First-principles data

Crystal & Symmetry & Theory & Result \\
\hline
TlInAl2Br8 & R-3 & r2SCAN+rVV10 & 3p orbital population per Al atom (occupied states) 1.6; 4p orbital population per Br atom (occupied states) 5.4; Br 4p-band center vs. VBM (occupied states) -2.09 eV \\
CuAu9In2 & P4/mmm & DFT-r2SCAN & 5p orbital population per In atom (occupied states) 2.4; occupied In 5p band center relative to the Fermi level -4.34 eV \\
Ni12GeB5 & Immm & DFT-r2SCAN & 2p orbital population per B atom (occupied states) 2.7; occupied B 2p band center relative to the Fermi level -5.42 eV \\
Zr5NiSb9 & P4/n & DFT-r2SCAN & 5p orbital population per Sb atom (occupied states) 3.5; occupied Sb 5p band center relative to the Fermi level -3.06 eV \\